Task: estimate the a learned potential, harmonic, at constant volume, on a structure that the potential relaxed and DFT didn't result for MgCuSn (F-43m).
Answer: harmonic heat capacity at 298 K by a learned potential 71.1 J/(mol K)

Q: What does PBEsol+DMFT give for CaCoPd2Ga4 (R-3m)?
A: The electronic heat capacity coefficient γ is 15.976 mJ/(mol K²).

Q: What does PBEsol+DMFT give for Ni2CoSi (#216)?
A: The electronic heat capacity coefficient γ is 8.864 mJ/(mol K²).

Task: estimate the PBEsol+DMFT result for Hf2TiN2 (C2/m).
Answer: electronic heat capacity coefficient γ 5.150 mJ/(mol K²)

Q: What does r²SCAN, quasi-harmonic to first order, at constant pressure, with the electrons' part, if any give for MoZn7 (#225)?
A: The heat capacity at constant pressure at 300 K by r2SCAN is 198.4 J/(mol K).

Task: estimate the PBEsol+DMFT result for Ag5Co (#123).
Answer: electronic heat capacity coefficient γ 95.94 mJ/(mol K²)

Q: What does PBEsol+DMFT give for Ru2CoAl4 (#123)?
A: The electronic heat capacity coefficient γ is 4.942 mJ/(mol K²).

Q: What does r²SCAN+rVV10 give for Ni2CrSe6 (#12)?
A: The energy above hull is 39 meV/atom, the cohesive energy is 3.73 eV/atom, the states at Fermi level is 0.31 per eV per atom, the unenhanced Sommerfeld coefficient is 6.48 mJ/(mol K²) and the density is 5.98 g/cm³.